Computed values

- monoclinic Sn2GeSi5 (Cm): GFN1-xTB (tight binding) unit cell volume 388.9 Å³, number of formula units Z 2
- rhombohedral Li2AuN3 (R-3m): r2SCAN meta-GGA conventional cell volume (hexagonal axes) 396.0 Å³, number of formula units Z 6
- orthorhombic SrGa2O4 (strontium gallate) (Pnma): r2SCAN meta-GGA unit cell volume (28 atoms) 307.6 Å³, volume per atom 10.99 Å³
- Al5PAs3Sb (Cm): r2SCAN meta-GGA unit cell volume (20 atoms) 471.1 Å³, volume per atom 23.55 Å³
- hexagonal Ca3IrAl3Si2 (P-62m): SCAN unit cell volume 176.2 Å³, number of formula units Z 1, volume per atom 19.58 Å³
- triclinic Ba4Hf3ZrS12 (P-1): PET-OMAD-S (machine-learned potential) cell volume V 480.3 Å³, number of formula units Z 1
- K3Sc3NpS8 (R-3m): r2SCAN+rVV10 volume of the unit cell (hexagonal axes) 1110 Å³, number of formula units Z 3, volume per atom 24.67 Å³
- monoclinic Tl3Mn2CrSe6 (C2/m): r2SCAN meta-GGA unit cell volume 570.2 Å³, number of formula units Z 2, volume per atom 23.76 Å³
- TiRu5Si4 (P4/mmm): r2SCAN meta-GGA volume of the unit cell 127.5 Å³, number of formula units Z 1
- rhombohedral LuIn3GaN5 (R3m): SOGGA cell volume V (hexagonal axes) 442.6 Å³, number of atoms in the cell 30
- trigonal TiCo2Si6 (P-3m1): r2SCAN meta-GGA volume of the conventional unit cell 124.8 Å³, number of formula units Z 1
- monoclinic CsFeCrF7 (P2_1): r2SCAN+U unit cell volume (20 atoms) 300.2 Å³
- tetragonal KCuSeF (P4/nmm): r2SCAN meta-GGA unit cell volume 173.2 Å³, number of formula units Z 2, volume per atom 21.65 Å³
- tetragonal SrSc4Al5 (P4/mmm): r2SCAN meta-GGA unit cell volume (Z = 1) 210.6 Å³
- hexagonal Na (sodium) (P6_3/mmc): PET-MAD-S 1.6 (machine-learned potential) unit-cell volume 75.64 Å³, number of atoms in the cell 2
- triclinic CsLiSnS3 (P-1): r2SCAN+rVV10 unit cell volume 366.4 Å³, number of atoms in the cell 12
- tetragonal KTlSe2 (I-4m2): r2SCAN+rVV10 cell volume V (Z = 2) 239.6 Å³
- hexagonal MgAuAl (P-62m): r2SCAN meta-GGA cell volume V 159.2 Å³, number of formula units Z 3
- monoclinic Y5Pt2O12 (C2/m): r2SCAN meta-GGA volume of the unit cell (Z = 2) 503.9 Å³
- hexagonal Zr2PtPdGa2 (P-6m2): PET-OMAD-S (machine-learned potential) unit cell volume 100.1 Å³, number of atoms in the cell 6
- tetragonal ordered Hf0.5Ti0.5Pd (I4/mmm): r2SCAN meta-GGA unit-cell volume 133.8 Å³, number of atoms in the cell 8
- monoclinic LiGaGe2N4 (P2_1): r2SCAN meta-GGA cell volume (16 atoms) 176.0 Å³
- trigonal Co4Nb2O9 (P-3c1): PBE0 unit cell volume (30 atoms) 326.1 Å³
- GaAlSb2 (Cm): PET-OMAD-S (machine-learned potential) unit cell volume 691.7 Å³, number of formula units Z 6
- monoclinic SrCaSn (P2_1/m): r2SCAN meta-GGA unit-cell volume 634.0 Å³, number of atoms in the cell 18
- orthorhombic Nb2TiC3 (Immm): r2SCAN+SOC unit cell volume (12 atoms) 130.8 Å³
- monoclinic YScSi2O7 (C2): r2SCAN meta-GGA unit cell volume (22 atoms) 267.4 Å³
- tetragonal ScKTe2 (P-42_1m): HSE06 hybrid DFT unit-cell volume (Z = 2) 278.1 Å³
- tetragonal BiAlO3 (I4/mcm): SevenNet-0 (machine-learned potential) unit-cell volume (20 atoms) 219.4 Å³, volume per atom 10.97 Å³
- cubic U4Re7Si6 (Im-3m): r2SCAN meta-GGA cell volume V 556.2 Å³, number of atoms in the cell 34, volume per atom 16.36 Å³
- tetragonal LuCo2P2 (I4/mmm): GGA-PBE unit-cell volume 270.2 Å³, number of formula units Z 4, volume per atom 13.51 Å³
- triclinic C12H32Er2O22 (P-1): r2SCAN+rVV10 conventional cell volume (68 atoms) 574.6 Å³